{"compound": "La4AuGeO", "space_group": "Cmcm", "method": "DFT (r2SCAN)", "occupation n_4s per Ge atom": 1.4, "occupied Ge 4s band center relative to the Fermi level [eV]": -7.93, "occupation n_4p per Ge atom": 3.1, "occupied Ge 4p band center relative to the Fermi level [eV]": -1.78, "occupation n_2p per O atom": 4.7, "occupied O 2p band center relative to the Fermi level [eV]": -5.42}
{"compound": "LiCmP4O12", "space_group": "C2/c, no. 15", "method": "DFT (r2SCAN)", "Cm 6d PDOS per atom integrated over occupied states": 1.1, "mean energy of filled Cm 6d states referenced to the top of the valence band [eV]": -4.06, "Cm 5f PDOS per atom integrated over occupied states": 7.1, "mean energy of filled Cm 5f states referenced to the top of the valence band [eV]": -0.36, "occupation n_3p per P atom": 1.1, "DOS-weighted average of E − E_VBM over occupied P 3p states [eV]": -6.28}
{"compound": "La6Ag2O", "space_group": "P21/c, no. 14", "method": "DFT (r2SCAN)", "occupation n_5d per La atom": 2.1, "occupied La 5d band center relative to the Fermi level [eV]": -1.23, "occupation n_4f per La atom": 0.1, "occupied La 4f band center relative to the Fermi level [eV]": -1.59, "occupation n_4d per Ag atom": 9.7, "occupied Ag 4d band center relative to the Fermi level [eV]": -5.34}
{"compound": "C5H5ClN2", "space_group": "P21/c, no. 14", "method": "r2SCAN+rVV10", "occupation n_2p per C atom": 2.7, "DOS-weighted average of E − E_VBM over occupied C 2p states [eV]": -5.78, "occupation n_1s per H atom": 0.6, "DOS-weighted average of E − E_VBM over occupied H 1s states [eV]": -7.06, "occupation n_2p per N atom": 3.9, "DOS-weighted average of E − E_VBM over occupied N 2p states [eV]": -5.01}
{"compound": "Rh2PdSi2", "space_group": "P4/mbm, no. 127", "method": "DFT (r2SCAN)", "occupation n_4d per Rh atom": 8.4, "occupied Rh 4d band center relative to the Fermi level [eV]": -3.44, "occupation n_4d per Pd atom": 9.4, "occupied Pd 4d band center relative to the Fermi level [eV]": -2.90, "occupation n_3p per Si atom": 2.7, "occupied Si 3p band center relative to the Fermi level [eV]": -4.88}
{"compound": "YTiIr2", "space_group": "Fm-3m, no. 225", "method": "DFT (r2SCAN)", "occupation n_4d per Y atom": 2.3, "occupied Y 4d band center relative to the Fermi level [eV]": -3.67, "occupation n_3d per Ti atom": 2.7, "occupied Ti 3d band center relative to the Fermi level [eV]": -2.75, "occupation n_5d per Ir atom": 8.0, "occupied Ir 5d band center relative to the Fermi level [eV]": -3.30}
{"compound": "Sr2PdAu4Ga3", "space_group": "P-4m2, no. 115", "method": "DFT (r2SCAN)", "occupation n_4p per Ga atom": 2.5, "occupied Ga 4p band center relative to the Fermi level [eV]": -3.02}
{"compound": "Na2AgRhF8", "space_group": "Cmmm, no. 65", "method": "DFT (r2SCAN)", "occupation n_4d per Ag atom": 9.3, "DOS-weighted average of E − E_VBM over occupied Ag 4d states [eV]": -2.39, "occupation n_4d per Rh atom": 6.6, "DOS-weighted average of E − E_VBM over occupied Rh 4d states [eV]": -3.62, "occupation n_2p per F atom": 5.6, "DOS-weighted average of E − E_VBM over occupied F 2p states [eV]": -3.58}
{"compound": "FeMo6Se8", "space_group": "P1, no. 1", "method": "DFT (r2SCAN)", "occupation n_3d per Fe atom": 6.4, "DOS-weighted average of E − E_VBM over occupied Fe 3d states [eV]": -3.72, "occupation n_4d per Mo atom": 5.2, "DOS-weighted average of E − E_VBM over occupied Mo 4d states [eV]": -2.51, "occupation n_4p per Se atom": 4.4, "DOS-weighted average of E − E_VBM over occupied Se 4p states [eV]": -3.44}
{"compound": "ErPtBi", "space_group": "F-43m, no. 216", "method": "DFT (r2SCAN)", "occupation n_6p per Bi atom": 3.5, "occupied Bi 6p band center relative to the Fermi level [eV]": -3.58}
{"compound": "Li4ZrNbTe2O12", "space_group": "P1, no. 1", "method": "DFT (r2SCAN)", "occupation n_4d per Zr atom": 1.7, "occupied Zr 4d band center relative to the Fermi level [eV]": -5.80, "occupation n_4d per Nb atom": 2.5, "occupied Nb 4d band center relative to the Fermi level [eV]": -6.06, "occupation n_5s per Te atom": 0.9, "occupied Te 5s band center relative to the Fermi level [eV]": -11.21}
{"compound": "ordered Ba0.75Sr0.25", "space_group": "Cmcm, no. 63", "method": "DFT (r2SCAN)", "occupation n_5p per Ba atom": 6.0, "occupied Ba 5p band center relative to the Fermi level [eV]": -14.66}
{"compound": "NpAmO3", "space_group": "Pnma", "method": "r2SCAN+U", "occupation n_6d per Np atom": 1.4, "DOS-weighted average of E − E_VBM over occupied Np 6d states [eV]": -5.64, "occupation n_5f per Np atom": 3.8, "DOS-weighted average of E − E_VBM over occupied Np 5f states [eV]": -2.24, "occupation n_6d per Am atom": 1.0, "DOS-weighted average of E − E_VBM over occupied Am 6d states [eV]": -5.07}
{"compound": "Rb2Ag(BF4)F2", "space_group": "P1, no. 1", "method": "DFT (r2SCAN)", "occupation n_2p per F atom": 5.6, "DOS-weighted average of E − E_VBM over occupied F 2p states [eV]": -4.32}
{"compound": "La3Cu4In2", "space_group": "C2/m, no. 12", "method": "DFT (r2SCAN)", "occupation n_5s per In atom": 1.2, "occupied In 5s band center relative to the Fermi level [eV]": -5.82, "occupation n_5p per In atom": 2.5, "occupied In 5p band center relative to the Fermi level [eV]": -2.04}
{"compound": "C7H4FO5PZn2", "space_group": "P21/c", "method": "r2SCAN+rVV10", "occupation n_3d per Zn atom": 9.9, "DOS-weighted average of E − E_VBM over occupied Zn 3d states [eV]": -4.08, "occupation n_1s per H atom": 0.7, "DOS-weighted average of E − E_VBM over occupied H 1s states [eV]": -4.92, "occupation n_2p per C atom": 2.7, "DOS-weighted average of E − E_VBM over occupied C 2p states [eV]": -4.00}
{"compound": "ScPd9Te2", "space_group": "P4/mmm, no. 123", "method": "DFT (r2SCAN)", "occupation n_5p per Te atom": 3.9, "occupied Te 5p band center relative to the Fermi level [eV]": -5.19}
{"compound": "LiLa2OsO6", "space_group": "P21/c, no. 14", "method": "DFT (r2SCAN)", "occupation n_2p per O atom": 4.8, "DOS-weighted average of E − E_VBM over occupied O 2p states [eV]": -3.49}
{"compound": "Fr3AlGe2O7", "space_group": "C2/c, no. 15", "method": "DFT (r2SCAN)", "occupation n_3p per Al atom": 0.7, "DOS-weighted average of E − E_VBM over occupied Al 3p states [eV]": -3.61, "occupation n_4s per Ge atom": 0.6, "DOS-weighted average of E − E_VBM over occupied Ge 4s states [eV]": -6.94, "occupation n_4p per Ge atom": 1.0, "DOS-weighted average of E − E_VBM over occupied Ge 4p states [eV]": -3.80}
{"compound": "C18H11BF2N2O2", "space_group": "P21, no. 4", "method": "r2SCAN+rVV10", "occupation n_2p per O atom": 4.4, "DOS-weighted average of E − E_VBM over occupied O 2p states [eV]": -5.08, "occupation n_2p per N atom": 3.3, "DOS-weighted average of E − E_VBM over occupied N 2p states [eV]": -5.59, "occupation n_2p per F atom": 5.5, "DOS-weighted average of E − E_VBM over occupied F 2p states [eV]": -4.94}
{"compound": "LaYTeO6", "space_group": "P-31c", "method": "DFT (r2SCAN)", "occupation n_5d per La atom": 1.0, "DOS-weighted average of E − E_VBM over occupied La 5d states [eV]": -2.41, "occupation n_4f per La atom": 0.2, "DOS-weighted average of E − E_VBM over occupied La 4f states [eV]": -1.35, "occupation n_4d per Y atom": 1.1, "DOS-weighted average of E − E_VBM over occupied Y 4d states [eV]": -2.29}
{"compound": "ZrCoGe", "space_group": "Pnma", "method": "DFT (r2SCAN)", "occupation n_4p per Ge atom": 3.2, "occupied Ge 4p band center relative to the Fermi level [eV]": -3.58}
{"compound": "GeSe", "space_group": "I4/m, no. 87", "method": "r2SCAN+rVV10", "occupation n_4s per Ge atom": 1.8, "DOS-weighted average of E − E_VBM over occupied Ge 4s states [eV]": -6.64, "occupation n_4p per Ge atom": 2.0, "occupation n_4p per Se atom": 4.3, "DOS-weighted average of E − E_VBM over occupied Se 4p states [eV]": -2.76}
{"compound": "Mn5Fe4O12", "space_group": "P-1, no. 2", "method": "r2SCAN+U", "occupation n_3d per Mn atom": 5.1, "DOS-weighted average of E − E_VBM over occupied Mn 3d states [eV]": -3.36, "occupation n_3d per Fe atom": 5.7, "DOS-weighted average of E − E_VBM over occupied Fe 3d states [eV]": -6.57, "occupation n_2p per O atom": 5.2, "DOS-weighted average of E − E_VBM over occupied O 2p states [eV]": -4.12}
{"compound": "Ba2PtSbN", "space_group": "P4/mmm, no. 123", "method": "r2SCAN+rVV10", "occupation n_5p per Ba atom": 6.0, "occupied Ba 5p band center relative to the Fermi level [eV]": -13.65, "occupation n_5d per Pt atom": 8.5, "occupied Pt 5d band center relative to the Fermi level [eV]": -3.74, "occupation n_5s per Sb atom": 1.8, "occupied Sb 5s band center relative to the Fermi level [eV]": -8.36}
{"compound": "Rb2CuCoCl6", "space_group": "C2/m", "method": "r2SCAN+U", "occupation n_4p per Rb atom": 6.0, "DOS-weighted average of E − E_VBM over occupied Rb 4p states [eV]": -9.15, "occupation n_3d per Cu atom": 9.4, "DOS-weighted average of E − E_VBM over occupied Cu 3d states [eV]": -2.15, "occupation n_3d per Co atom": 7.2, "DOS-weighted average of E − E_VBM over occupied Co 3d states [eV]": -3.59}
{"compound": "Pd6Ag5Sn", "space_group": "P2/m, no. 10", "method": "DFT (r2SCAN)", "occupation n_4d per Pd atom": 9.5, "occupied Pd 4d band center relative to the Fermi level [eV]": -2.37, "occupation n_4d per Ag atom": 9.8, "occupied Ag 4d band center relative to the Fermi level [eV]": -4.33, "occupation n_5s per Sn atom": 1.4, "occupied Sn 5s band center relative to the Fermi level [eV]": -8.06}
{"compound": "LaCo5P3", "space_group": "Cmcm, no. 63", "method": "DFT (r2SCAN)", "occupation n_5d per La atom": 2.4, "occupied La 5d band center relative to the Fermi level [eV]": -3.25, "occupation n_4f per La atom": 0.2, "occupied La 4f band center relative to the Fermi level [eV]": -2.04, "occupation n_3d per Co atom": 7.9, "occupied Co 3d band center relative to the Fermi level [eV]": -2.20}
{"compound": "Ca(NH2SO3)2·4H2O", "space_group": "C2/c, no. 15", "method": "r2SCAN+rVV10", "occupation n_2p per O atom": 5.0, "DOS-weighted average of E − E_VBM over occupied O 2p states [eV]": -3.53}
{"compound": "Ba3GaSn3", "space_group": "C2/m", "method": "DFT (r2SCAN)", "occupation n_5s per Sn atom": 1.6, "occupied Sn 5s band center relative to the Fermi level [eV]": -7.09, "occupation n_5p per Sn atom": 3.4, "occupied Sn 5p band center relative to the Fermi level [eV]": -1.90}
{"compound": "Hg4SiSe6", "space_group": "Cc", "method": "r2SCAN+rVV10", "occupation n_5d per Hg atom": 10, "DOS-weighted average of E − E_VBM over occupied Hg 5d states [eV]": -6.38, "occupation n_3p per Si atom": 2.3, "occupation n_4p per Se atom": 4.8, "DOS-weighted average of E − E_VBM over occupied Se 4p states [eV]": -2.34}
{"compound": "Ge2Te2S", "space_group": "Cmc21, no. 36", "method": "r2SCAN+rVV10", "occupation n_4s per Ge atom": 1.8, "occupied Ge 4s band center relative to the Fermi level [eV]": -7.40, "occupation n_4p per Ge atom": 2.2, "occupation n_5s per Te atom": 1.8, "occupied Te 5s band center relative to the Fermi level [eV]": -11.24, "occupation n_5p per Te atom": 4.0}